r²SCAN gives YSc2InN4 in P4/mmm (-1% biaxial strain in the (001) plane) a strain energy of 3.397 meV per atom and an average in-plane normal stress (+ tensile, − compressive) of -4.123 GPa. PET-MAD-S 1.6 (machine-learned potential) predicts that trigonal HgSe3Te3Zn5 in P3m1 (under +2.25% shear between [11-20] and [1-100]) has a strain energy of 0.971 meV per atom and a shearing stress of 0.511 GPa. EAM (force field) predicts that rhombohedral Al3NiW2 in R-3m (-3% uniaxial strain parallel to [0001]) (remark: doubtful: it relaxed to a cell whose proportions differ from the given one's by over 8%) has a strain energy of 7.844 meV per atom and an applied uniaxial stress (σ > 0 for tension) of -5.444 GPa. PBEsol+D3 gives tetragonal SSe2Zn3 in I-4m2 (+2.4% (001) biaxial strain) a strain energy of 5.452 meV per atom and an average in-plane normal stress (+ tensile, − compressive) of 1.844 GPa. HSE06 predicts that monoclinic iron thiochromite in C2/m (-2.4% equibiaxial strain in (001), other strain components zero) has a strain energy of 12.38 meV per atom and an average in-plane normal stress (+ tensile, − compressive) of -6.748 GPa. r²SCAN gives RhSn2 in I4/mcm (+2% biaxial strain in the (001) plane) (remark: doubtful) a strain energy of 10.33 meV per atom. PBEsol gives CaC2N2Se2 in C2/c (+3.6% uniaxial strain along [010], other dimensions held) a strain energy of 3.965 meV per atom and an applied uniaxial stress (σ > 0 for tension) of 1.841 GPa. PET-OMat-S (machine-learned potential) predicts that orthorhombic Ag2CoSc3 in Cmmm (-1.2% (001) biaxial strain) has a strain energy of 1.594 meV per atom and an average in-plane normal stress (+ tensile, − compressive) of -1.154 GPa. r²SCAN gives monoclinic Br4HgPbTl2 in C2/m (-0.75% (010) biaxial strain) a strain energy of 0.285 meV per atom and an average in-plane normal stress (+ tensile, − compressive) of -0.180 GPa. EAM (force field) predicts that tetragonal AgAu4Ni in P4/mmm (under +3% shear between [100] and [001]) has a strain energy of 2.276 meV per atom and a shearing stress of 1.522 GPa. rigid-ion Morse (force field) predicts that post-perovskite magnesium metasilicate (-2% uniaxial strain parallel to [010]) has a strain energy of 3.823 meV per atom and an applied uniaxial stress (σ > 0 for tension) of -7.064 GPa. GFN1-xTB (tight binding) gives wurtzite InP in P63mc (-1.6% biaxial strain in the (11-20) plane) a strain energy of 4.974 meV per atom and an average in-plane normal stress (+ tensile, − compressive) of -1.852 GPa. PBEsol gives orthorhombic tridymite (silicon(IV) oxide) in C222_1 (-2% uniaxial strain parallel to [001]) a strain energy of 0.826 meV per atom and an applied uniaxial stress (σ > 0 for tension) of -0.904 GPa. PET-MAD-S 1.6 (machine-learned potential) predicts that orthorhombic Al2NP in Pmn2_1 (+1% (001) biaxial strain) has a strain energy of 2.621 meV per atom and an average in-plane normal stress (+ tensile, − compressive) of 2.828 GPa. r²SCAN predicts that monoclinic Ba2Cd2Cu2S5 in C2/m (+1% uniaxial strain parallel to [001]) has a strain energy of 0.413 meV per atom and an applied uniaxial stress (σ > 0 for tension) of 0.554 GPa. PET-OMAD-S+D3(BJ) (machine-learned potential) predicts that Zn3S2Se in P3m1 (+3% biaxial strain in the (0001) plane) has a strain energy of 15.93 meV per atom and an average in-plane normal stress (+ tensile, − compressive) of 4.192 GPa.